Computed values

- Cu2 Mn1 S2 Se2 Sn1 [C2]: r²SCAN field gradient Vzz (Cu) -1.67 ×10²¹ V/m², field gradient's asymmetry (Cu) 0.53, quadrupole coupling size (Cu) 8.87 MHz, highest NQR line (Cu) 4.64 MHz, field gradient Vzz (Mn) 1.41 ×10²¹ V/m², field gradient's asymmetry (Mn) 0.68
- La2AsS [P4/mmm]: r2SCAN+rVV10 states at the Fermi level 0.37 per eV per atom